First-principles data

| Crystal | Space group | Functional | Result |
|---|---|---|---|
| BaCa2Mg3 | P4/mmm, No. 123 | r2SCAN | shear modulus 8.8 GPa; elastic modulus 23.3 GPa; Poisson ratio 0.32; theoretical density 2.32 g/cm3; bulk modulus −V(∂P/∂V) 21.9 GPa; A_U 13 |
| CaYTl | P63/mmc, No. 194 | r2SCAN | shear modulus 31 GPa; elastic modulus 76 GPa |
| monoclinic gallium(III) sulfide | Cc, No. 9 | r2SCAN | shear modulus 27 GPa; elastic modulus 65 GPa |
| ScZrZn4 | Immm, No. 71 | r2SCAN | shear modulus 66.0 GPa; elastic modulus 162 GPa; Poisson ratio 0.23; theoretical density 6.46 g/cm3; bulk modulus −V(∂P/∂V) 96.2 GPa; A_U 0.27 |